Within r²SCAN+U, Sr7Cu16CoO24 (P1) is found to have a unit cell volume (48 atoms) of 624.0 Å³ and a volume per atom of 13.00 Å³.

Within r²SCAN+SOC, Pt3Ti2Zn2 (R-3m, #166) is found to have a cell volume V (hexagonal axes, Z = 3) of 337.4 Å³.

Within DFT (PBEsol), CaO3W (Pm-3m, #221) is found to have a unit-cell volume (Z = 1) of 60.96 Å³.

Within r2SCAN meta-GGA, AsCs4PRb2 (P-6m2, #187) is found to have a cell volume (8 atoms) of 361.8 Å³.